Simulation summary

formula  space group  theory  remark  result
orthorhombic EuOHBr2  Pmmn  DFT-r2SCAN  the magnetic order is undecided  net magnetisation per formula unit 6.0 μB
tetragonal gallium aluminum arsenide GaAl3As4  P-4m2  DFT-r2SCAN  -  total magnetic moment per formula unit 0.00 μB
monoclinic MoAlPO7  P21/c  r2SCAN+rVV10  -  total spin moment 0.00 μB/formula unit
Mn3PtCo2Sb3  P3m1  DFT-r2SCAN  another spin order may be lower  net moment 10.39 μB/formula unit
orthorhombic yttrium indium nitride Y7In3N2  Cmmm  DFT-r2SCAN  -  total spin moment 0.00 μB per formula unit
Na6Si2O7  C2  DFT-r2SCAN  -  total spin moment 0.00 μB/formula unit
NaDyPd6O8  Pm-3  DFT-r2SCAN  4f moments left out  total spin moment 0.00 μB/formula unit
tetragonal Ru2CoAl2 intermetallic  I4/mmm  DFT-r2SCAN  another spin order may be lower  net magnetic moment 3.13 μB per formula unit